[r2SCAN] La2ZnSn2 (C2/m): V_zz(Zn) = -0.76 ×10²¹ V/m², EFG asymmetry parameter η at the Zn site = 0.91, modulus of the zinc nuclear quadrupole coupling e²Qq/h = 2.24 MHz, highest NQR transition frequency for Zn = 0.600 MHz
[r2SCAN+rVV10] C16H4N2S2F6 (P-1): V_zz(N) = -8.05 ×10²¹ V/m², EFG asymmetry parameter η at the N site = 0.12, modulus of the nitrogen nuclear quadrupole coupling e²Qq/h = 3.98 MHz, highest NQR transition frequency for N = 3.10 MHz, V_zz(S) = 16.4 ×10²¹ V/m², EFG asymmetry parameter η at the S site = 0.72